[optPBE-vdW] Hf₂TiS₂Se₄ in C2/m, No. 12: volume of the conventional unit cell (18 atoms) = 436.4 Å³
[r2SCAN] KIOF₄ in P4/n, No. 85: volume of the conventional unit cell = 232.0 Å³, number of formula units Z = 2
[r2SCAN] MgCd₃Zn₃S₇ in R3m, No. 160: volume of the conventional unit cell (hexagonal axes, 42 atoms) = 941.6 Å³, volume per atom = 22.42 Å³
[r²SCAN+rVV10] Cs2HgSbCl6 in Fm-3m: volume of the conventional unit cell = 1286 Å³, number of atoms in the cell = 40
[LDA] Zn₂InAl₃O₈ in R3̄m, No. 166: volume of the conventional unit cell (hexagonal axes) = 419.6 Å³, number of formula units Z = 3, volume per atom = 9.989 Å³
[r2SCAN] PdRhO₂ delafossite: volume of the conventional unit cell (hexagonal axes, 12 atoms) = 144.4 Å³
[SevenNet-0 (machine-learned potential)] BaPbSnO₄ in Cmcm, No. 63: volume of the conventional unit cell (28 atoms) = 460.0 Å³, volume per atom = 16.43 Å³
[r2SCAN] MgSc₂Se₄ in Imma, No. 74: volume of the conventional unit cell (Z = 4) = 649.0 Å³